crystal & symmetry & case & method & binding energy of a single interstitial Be atom [eV] & ΔV on adding one Be atom [Å3] & difference in total cell magnetic moment (with minus without one interstitial Be atom) [μ_B] \\
\hline
Sc$_5$TiN$_6$ & C2/m & Be interstitial (Be$_{i}$) & r²SCAN & -3.21 & 8.1 & 0.00 \\